With DFT (r2SCAN), we obtain for a random solid solution of TixLu1−xB2 (x = 0.25) (space group P6/mmm) an alloy formation energy relative to the end members of 45.3 meV/atom, a regular solution parameter Ω of 0.725 eV per shared site, a calculated density of 8.73 g/cm3 and a relative volume of mixing ΔV_mix/V_Vegard of 0.2 %.
Calculations on a random solid solution of ZnxMg1−xV2O4 (x = 0.875) (space group I4_1/a) with r²SCAN+U yield an alloy formation energy relative to the end members of -0.2 meV/atom, a regular solution parameter Ω of -0.015 eV per shared site, a net spin magnetic moment per atom of 0.00 μ_B/atom, a calculated density of 5.04 g/cm3 and a relative volume of mixing ΔV_mix/V_Vegard of 0.0 %.
With DFT (r2SCAN), we obtain for a random solid solution of LaInxSc1−xO3 (x = 0.125) (space group Pnma) an alloy formation energy relative to the end members of 0.5 meV/atom, a regular solution parameter Ω of 0.024 eV per shared site, a calculated density of 5.96 g/cm3 and a relative volume of mixing ΔV_mix/V_Vegard of 0.0 %.
Calculations on a random alloy of Sc0.25Zr0.75Ir3B4 (space group P63/m) with DFT (r2SCAN) yield an alloy formation energy relative to the end members of -3.2 meV/atom, a regular solution parameter Ω of -0.138 eV per shared site, a calculated density of 13.29 g/cm3 and a relative volume of mixing ΔV_mix/V_Vegard of 0.0 %.
Calculations on a random alloy of CuAl0.5B0.5Se2 (space group I-42d) with DFT (r2SCAN) yield an alloy formation energy relative to the end members of 25.3 meV/atom, a regular solution parameter Ω of 0.405 eV per shared site, a calculated density of 5.21 g/cm3 and a relative volume of mixing ΔV_mix/V_Vegard of 0.0 %.
With DFT (r2SCAN), we obtain for a random solid solution of (GaxRh1−x)2Se3 (x = 0.9585) (space group Cc) an alloy formation energy relative to the end members of 19.8 meV/atom, a regular solution parameter Ω of 1.239 eV per shared site, a net spin magnetic moment per atom of 0.03 μ_B/atom, a calculated density of 5.01 g/cm3 and a relative volume of mixing ΔV_mix/V_Vegard of 0.4 %.
With DFT (r2SCAN), we obtain for a random alloy of Zr0.5Hf0.5Ge2 (space group Cmcm) an alloy formation energy relative to the end members of -0.2 meV/atom, a regular solution parameter Ω of -0.003 eV per shared site, a calculated density of 8.60 g/cm3 and a relative volume of mixing ΔV_mix/V_Vegard of 0.0 %.
With DFT (r2SCAN), we obtain for a random solid solution of Ni1−xCux (x = 0.254) (space group Fm-3m) an alloy formation energy relative to the end members of 38.9 meV/atom, a regular solution parameter Ω of 0.205 eV per shared site, a net spin magnetic moment per atom of 0.48 μ_B/atom, a calculated density of 9.28 g/cm3 and a relative volume of mixing ΔV_mix/V_Vegard of -0.2 %.
Calculations on a random solid solution of GdTixAl1−xO3 (x = 0.375) (space group Pnma) with r²SCAN+U yield an alloy formation energy relative to the end members of 18.8 meV/atom, a regular solution parameter Ω of 0.400 eV per shared site, a net spin magnetic moment per atom of 1.32 μ_B/atom, a calculated density of 7.26 g/cm3 and a relative volume of mixing ΔV_mix/V_Vegard of 0.6 %.
Calculations on a random solid solution of YVxAl1−xO3 (x = 0.5) (space group Pnma) with r²SCAN+U yield an alloy formation energy relative to the end members of 9.9 meV/atom, a regular solution parameter Ω of 0.198 eV per shared site, a net spin magnetic moment per atom of 0.20 μ_B/atom, a calculated density of 5.43 g/cm3 and a relative volume of mixing ΔV_mix/V_Vegard of 0.2 %.
With DFT (r2SCAN), we obtain for a random solid solution of TaxHf1−xB2 (x = 0.5) (space group P6/mmm) an alloy formation energy relative to the end members of -6.2 meV/atom, a regular solution parameter Ω of -0.074 eV per shared site, a calculated density of 11.78 g/cm3 and a relative volume of mixing ΔV_mix/V_Vegard of -0.3 %.
With DFT (r2SCAN), we obtain for a random solid solution of CuGaxB1−xS2 (x = 0.125) (space group I-42d) an alloy formation energy relative to the end members of 16.5 meV/atom, a regular solution parameter Ω of 0.603 eV per shared site, a calculated density of 4.15 g/cm3 and a relative volume of mixing ΔV_mix/V_Vegard of 0.0 %.
Calculations on a random solid solution of NixCo1−xSi2 (x = 0.238) (space group Fm-3m) with DFT (r2SCAN) yield an alloy formation energy relative to the end members of -29.9 meV/atom, a regular solution parameter Ω of -0.495 eV per shared site, a calculated density of 5.07 g/cm3 and a relative volume of mixing ΔV_mix/V_Vegard of -0.5 %.
Calculations on a random solid solution of HgxGe1−xTe (x = 0.867) (space group F-43m) with r²SCAN+rVV10 (remark: The cell didn't keep the structure that is given, since its atoms lie 0.42 Å (rms) from their sites and it was strained by 5%, so its values are those of a distorted form) yield an alloy formation energy relative to the end members of -1.7 meV/atom, a regular solution parameter Ω of -0.030 eV per shared site, a calculated density of 7.63 g/cm3 and a relative volume of mixing ΔV_mix/V_Vegard of -3.0 %.
With r²SCAN+U, we obtain for a random alloy of Zn0.125Mg0.875V2O4 (space group I41/a) an alloy formation energy relative to the end members of -0.2 meV/atom, a regular solution parameter Ω of -0.015 eV per shared site, a net spin magnetic moment per atom of 0.00 μ_B/atom, a calculated density of 4.34 g/cm3 and a relative volume of mixing ΔV_mix/V_Vegard of 0.0 %.
With r²SCAN+rVV10, we obtain for a random solid solution of MoxNb1−xSe2 (x = 0.25) (space group P6_3/mmc) an alloy formation energy relative to the end members of 11.2 meV/atom, a regular solution parameter Ω of 0.180 eV per shared site, a net spin magnetic moment per atom of 0.12 μ_B/atom, a calculated density of 6.33 g/cm3 and a relative volume of mixing ΔV_mix/V_Vegard of -0.5 %.
Calculations on a random alloy of Cu0.75Ag0.25AlS2 (space group I-42d) with DFT (r2SCAN) yield an alloy formation energy relative to the end members of 10.6 meV/atom, a regular solution parameter Ω of 0.226 eV per shared site, a calculated density of 3.61 g/cm3 and a relative volume of mixing ΔV_mix/V_Vegard of -0.1 %.